| Crystal | Space group | Functional | Result |
|---|---|---|---|
| YSb<sub>3</sub>Se<sub>6</sub> | P2<sub>1</sub>/m | r2SCAN+rVV10 | unit-cell volume 554.8 Å³; number of formula units Z 2 |
| ScTaIn2As2 | F222 | PET-OMAD-S (machine-learned potential) | unit-cell volume (24 atoms) 452.5 Å³; volume per atom 18.85 Å³ |
| Li<sub>2</sub>Cd<sub>2</sub>PSb | R3m | DFT (r2SCAN) | unit-cell volume (hexagonal axes) 392.1 Å³; number of formula units Z 3 |
| CuHg2TlSe4 | Cm | PET-OMAD-S (machine-learned potential) | unit-cell volume (Z = 2) 429.1 Å³ |
| GaAl<sub>4</sub>N<sub>5</sub> | I-4 | hybrid DFT (HSE06) | unit-cell volume (20 atoms) 211.7 Å³ |
| wurtzite CdS | - | SevenNet-l3i5+D3(BJ) (machine-learned potential) | unit-cell volume 101.1 Å³; number of formula units Z 2 |
| CsGdMo<sub>2</sub>O<sub>8</sub> | P-3m1 | DFT (PBE) | unit-cell volume 274.7 Å³; number of atoms in the cell 12 |
| La<sub>3</sub>Bi<sub>7</sub> | Cmmm | DFT (r2SCAN) | unit-cell volume (20 atoms) 641.0 Å³ |
| CaAl<sub>2</sub>Sb<sub>2</sub>O<sub>7</sub> | R32 | hybrid DFT (HSE06) | unit-cell volume (hexagonal axes, 36 atoms) 550.4 Å³; volume per atom 15.29 Å³ |
| Sc<sub>2</sub>CSb | P6<sub>3</sub>/mmc | DFT (r2SCAN) | unit-cell volume (Z = 2) 144.0 Å³ |
| InGa4Al2As7 | R3m | MACE-MPA-0 (machine-learned potential) | unit-cell volume (hexagonal axes, Z = 3) 1024 Å³; volume per atom 24.38 Å³ |
| InGaLu<sub>2</sub>O<sub>6</sub> | C2/m | MACE-MPA-0 (machine-learned potential) | unit-cell volume (20 atoms) 229.3 Å³ |
| CuZnS<sub>2</sub> | Pmc2<sub>1</sub> | DFT (PBEsol) | unit-cell volume (8 atoms) 145.2 Å³ |
| MgZn<sub>3</sub>Al<sub>4</sub>B<sub>4</sub>O<sub>16</sub> | Pm | DFT (r2SCAN) | unit-cell volume 244.7 Å³; number of formula units Z 1 |
| Li2ZrF6 | P-31m | r2SCAN+D4 | unit-cell volume 97.83 Å³; number of formula units Z 1; volume per atom 10.87 Å³ |
| Al<sub>2</sub>CS | R-3m | SevenNet-l3i5 (machine-learned potential) | unit-cell volume (hexagonal axes, Z = 3) 151.1 Å³; volume per atom 12.59 Å³ |
| YRhO<sub>3</sub> | Pnma | DFT (r2SCAN) | unit-cell volume 228.0 Å³; number of formula units Z 4 |
| Mn<sub>2</sub>CoCuAs<sub>2</sub> | I-42d | DFT (r2SCAN) | unit-cell volume 362.6 Å³; number of atoms in the cell 24 |
| CsAsO3 | P-421c | DFT (r2SCAN) | unit-cell volume 805.6 Å³; number of formula units Z 8; volume per atom 20.14 Å³ |
| HgAsP | P3m1 | rVV10 | unit-cell volume (Z = 1) 78.78 Å³; volume per atom 26.26 Å³ |
| Ti<sub>8</sub>C<sub>4</sub>N<sub>3</sub> | C2/m | DFT (r2SCAN) | unit-cell volume 313.5 Å³; number of formula units Z 2 |
| Mo<sub>4</sub>Se<sub>5</sub>Te<sub>3</sub> | Pm | PET-OMat-S+D3(BJ) (machine-learned potential) | unit-cell volume (12 atoms) 259.4 Å³ |
| Ba<sub>4</sub>Ge<sub>3</sub>O<sub>10</sub> | I4/mmm | rigid-ion Morse (force field) | unit-cell volume 444.9 Å³; number of atoms in the cell 34 |
| MgAuInSe<sub>2</sub> | P2<sub>1</sub>/m | r2SCAN+rVV10 | unit-cell volume (80 atoms) 1852 Å³; volume per atom 23.15 Å³ |